crystal	symmetry	system	functional	thermoelectric power at 300 K and a carrier density of 1e+18 cm⁻³ [μV K⁻¹]	thermoelectric power at 300 K and a carrier density of 1e+19 cm⁻³ [μV K⁻¹]	thermoelectric power at 300 K and a carrier density of 1e+20 cm⁻³ [μV K⁻¹]	thermoelectric power at 300 K and a carrier density of 1e+21 cm⁻³ [μV K⁻¹]
ordered Zr₀.₇₅Ti₀.₂₅S₂	#166	electron transport	HSE06 + SOC	-455	-266	-138	-57
Ag5VO4F2	Amm2	holes	HSE06 + SOC	678	479	280	88
W₂Ta₂O₁₁	#166	p-type carriers	HSE06 + SOC	792	594	395	197
BiTeSe₃	#11	p-type carriers	HSE06 + SOC	-1	-1	0	4